First-principles data

compound	space group	theory	remark	result
WB2Se3S	P3m1	rev-vdW-DF2	-	unit-cell volume 123.0 Å³; number of atoms in the cell 7
Zr₂NbO₆	P-3m1, no. 164	SevenNet-0 (machine-learned potential)	-	unit-cell volume 99.82 Å³; number of atoms in the cell 9
Li₃Y₃ZrO₈	C222, no. 21	r2SCAN	-	unit-cell volume (30 atoms) 396.3 Å³; volume per atom 13.21 Å³
HfAgZn2	Immm	PBEsol	-	unit-cell volume 128.0 Å³; number of formula units Z 2; volume per atom 16.00 Å³
Zr₂NbN₃	P-3m1, no. 164	PBEsol	-	unit-cell volume 67.98 Å³; number of formula units Z 1; volume per atom 11.33 Å³
ZrSSe	C2/m, no. 12	rev-vdW-DF2	-	unit-cell volume (Z = 4) 289.3 Å³
ScIn₅O₄	P-3m1, no. 164	r2SCAN	-	unit-cell volume 175.4 Å³; number of formula units Z 1
Ti₃Ni₂Ga₄	C2/m, no. 12	r2SCAN	-	unit-cell volume (Z = 2) 257.6 Å³; volume per atom 14.31 Å³
ScZrRuCo	F-43m, no. 216	MS-B86bl	doubtful: a missing or small moment may come from starting with too little spin, or none	unit-cell volume (Z = 4) 261.0 Å³
Rb2KAsF6	Fm-3m	SevenNet-l3i5+D3(BJ) (machine-learned potential)	-	unit-cell volume (Z = 4) 769.4 Å³; volume per atom 19.23 Å³
NbPdTe₄	P4/mcc, no. 124	r²SCAN+rVV10	-	unit-cell volume (Z = 2) 303.5 Å³
ordered Hg₀.₃₇₅Zn₀.₆₂₅S	P3m1, no. 156	PBE	-	unit-cell volume (16 atoms) 360.9 Å³
ScTaC	Pmmn	r2SCAN	-	unit-cell volume 92.64 Å³; number of atoms in the cell 6
CaCo₂Si₂	I4/mmm, no. 139	r2SCAN	-	unit-cell volume 147.7 Å³; number of formula units Z 2
CsRb₂IrO₄	I-4m2, no. 119	vdW-DF2	-	unit-cell volume (16 atoms) 356.5 Å³; volume per atom 22.28 Å³
Ge2Fe2O5	P-3m1	rev-vdW-DF2	-	unit-cell volume (Z = 1) 108.9 Å³